First-principles data

At the r²SCAN+rVV10 level, Rb$_2$EuMgSb$_2$ (space group No. 115) shows an absolute value of the nuclear quadrupole coupling constant of europium of 60.6 MHz, a highest Eu NQR frequency of 18.2 MHz, a V$_{zz}$ at the Mg nucleus of 0.76 ×10²¹ V/m², an electric field gradient asymmetry η at the magnesium nucleus of 0.00, an absolute value of the nuclear quadrupole coupling constant of magnesium of 3.68 MHz and a highest Mg NQR frequency of 1.10 MHz.